Computed values

Formula	Symmetry	System	Functional	Remark	Result
TiS2	C2/m, monoclinic	two-dimensional (2D) nanosheet, layer number N = 1	rVV10	-	cleavage energy 0.40 J/m2
C19H17NS	P-1, triclinic	-	r2SCAN+rVV10	-	distance to the next valence band 0.00 eV
PbDyCuSe3	Pnma, orthorhombic	-	DFT-r2SCAN	-	nearest neighbours (Cu–Se) 2.42 Å; nearest neighbours (Dy–Se) 2.83 Å; nearest neighbours (Pb–Se) 3.13 Å
MnPt4Cu4	I4/mmm, tetragonal	-	DFT-r2SCAN	-	mean Bader charge (Mn) 0.93 e; mean Bader charge (Pt) -0.48 e; mean Bader charge (Cu) 0.25 e
C23H29O4P	P1, triclinic	-	r2SCAN+rVV10	-	elastic constant (C11) 18.0 GPa; elastic constant (C12) 7.9 GPa; elastic constant (C13) 6.6 GPa; elastic constant (C22) 16.6 GPa; elastic constant (C23) 7.1 GPa; elastic constant (C33) 17.0 GPa
Cd4LaY	F-43m, cubic	lattice fixed to that of Mg4LaY	PET-OMAD-S (machine-learned potential)	-	lowest optical phonon at the zone centre (negative if imaginary) 46.43 cm⁻¹
Sc5MgAl4	P4/mmm, tetragonal	-	DFT-r2SCAN	-	nearest neighbours (Sc–Al) 2.92 Å; nearest neighbours (Sc–Mg) 3.07 Å
Ba3CrN4	Pbca, orthorhombic	-	DFT-HSE06	-	calculated least direct gap 2.30 eV; calculated band gap with spin-orbit coupling 2.29 eV
Ca6Al2NF	Fm-3m, cubic	-	DFT-r2SCAN	-	volume 23.6 Å³/atom
Sc4NiZn3	P4/mmm, tetragonal	-	DFT-r2SCAN	-	absorption of a small sphere in water (400 to 700 nm) 18 μm²/μm³; absorption of a small sphere in water (700 to 1350 nm) 9.4 μm²/μm³
Ti6MoZn5	Cmmm, orthorhombic	-	DFT-r2SCAN	-	reflectance (450 nm) 54 %; reflectance (550 nm) 54 %; reflectance (633 nm) 54 %; reflectance (650 nm) 54 %
Sr4NiO6	R-3c	(10-11) surface, ending in half a plane of Ni over O, from the bulk band edges	r2SCAN+U	-	surface ionization energy 5.27 eV
ordered Cd0.25Hg0.75Te	R3m, rhombohedral	neutral Cd on the Hg site (Cd_Hg) (site 3 of 3), 32 atoms/cell	DFT-HSE06	-	calculated widest gap near the Fermi level 0.289 eV; calculated gap between filled and empty levels 0.289 eV
TaTcSi	P-62m, hexagonal	-	DFT-r2SCAN	-	plasma frequency 2.80 eV; rms Fermi velocity 2.45 ×10⁵ m/s; resistivity times mean free path 17.5 ×10⁻¹⁶ Ω m²; lowest plasma frequency 2.34 eV; highest plasma frequency 3.55 eV; resistivity times mean free path along best axis 14.0 ×10⁻¹⁶ Ω m²
ordered Mg0.8Zn0.2Se	R3m, rhombohedral	vacant Mg site (Va_Mg), 3a (0, 0, 0.4)	r2SCAN+rVV10 with HSE06 band edges	-	zero phonon line (electron capture at charge -1) 1.21 eV; relaxation energy (electron capture at charge -1) 0.55 eV; mean phonon energy (electron capture at charge -1) 27 meV; lower bound on the Huang Rhys factor (electron capture at charge -1) 20.5; classical barrier to nonradiative capture (electron capture at charge -1) 0.20 eV; emission peak if radiative (electron capture at charge -1) 0.66 eV
CdSc2S4	Fd-3m, cubic	negative charge carriers (e⁻)	HSE06 with spin–orbit coupling	-	Seebeck coefficient at 900 K (doping 1e+18 per cm³) -491 μV/K; Seebeck coefficient at 900 K (doping 1e+19 per cm³) -296 μV/K; Seebeck coefficient at 900 K (doping 1e+20 per cm³) -127 μV/K
TlCuZrTe2S	Cmcm	-	r2SCAN+rVV10	-	interband ε2 (0.5 eV) 17; interband ε2 (0.75 eV) 8.8; interband ε2 (1 eV) 4.4; interband ε2 (1.25 eV) 3.8; interband ε2 (1.5 eV) 6.8; interband ε2 (2 eV) 14
La10Sn3Ge3	P-62m	-	DFT-r2SCAN	-	mean Bader charge (La) 1.15 e; mean Bader charge (Sn) -1.91 e; mean Bader charge (Ge) -1.92 e
Na3La2YSe6	C2/m	-	r2SCAN+rVV10	-	electron mass (along b) 0.51 m_e; electron mass (normal to the ab plane) 0.56 m_e; electron mass (along a) 0.73 m_e
La2Mo3O12	P-421m, tetragonal	-	DFT-HSE06	-	electronic permittivity 3.01; refractive index 1.73; birefringence 0.044; reflectance below the gap 0.072; electronic polarisability 30.9 Å³ per formula unit
AgCu3In4Te8	P1, triclinic	holes	r2SCAN with spin–orbit coupling	The undoped crystal's own electrons and holes change the coefficient by 10 μV/K or more up to 10¹⁸ per cm³ at 600 K and up to 10¹⁹ at 900 K, and the second set's often at heavier doping and lower temperature too. Those values, of which some even have their sign reversed, hang on the gap, and on giving electrons and holes the same relaxation time. r2SCAN usually makes a gap too narrow. HSE06 gives these bands a gap of 0.75 eV	Seebeck coefficient at 900 K (doping 1e+18 per cm³) -96 μV/K; Seebeck coefficient at 900 K (doping 1e+19 per cm³) 252 μV/K; Seebeck coefficient at 900 K (doping 1e+20 per cm³) 216 μV/K; Seebeck coefficient at 900 K (doping 1e+21 per cm³) 82 μV/K
Ba3Sr5Ti8O24	P4/mmm, tetragonal	+3% biaxial strain parallel to (110), zero out-of-plane strain	DFT-r2SCAN	-	mean distance to the nearest neighbour 2.096 Å; shortest distance from Sr to its first shell of neighbours 2.757 Å; longest distance from Sr to its first shell of neighbours 2.931 Å
K2Li2USe4	C2/m, monoclinic	-	r2SCAN+rVV10	-	band centre from the valence band top (filled shells, Se 4p) -2.56 eV
Sr2CrN3	P-1, triclinic	holes	r2SCAN with spin–orbit coupling	The undoped crystal's own electrons and holes change the coefficient by 10 μV/K or more up to 10¹⁸ per cm³ at 600 K and up to 10¹⁹ at 900 K, and the second set's often at heavier doping and lower temperature too. Those values, of which some even have their sign reversed, hang on the gap, and on giving electrons and holes the same relaxation time. r2SCAN usually makes a gap too narrow. HSE06 gives these bands a gap of 1.94 eV	Seebeck coefficient at 300 K (doping 1e+18 per cm³) 734 μV/K; Seebeck coefficient at 300 K (doping 1e+19 per cm³) 536 μV/K; Seebeck coefficient at 300 K (doping 1e+20 per cm³) 338 μV/K; Seebeck coefficient at 300 K (doping 1e+21 per cm³) 142 μV/K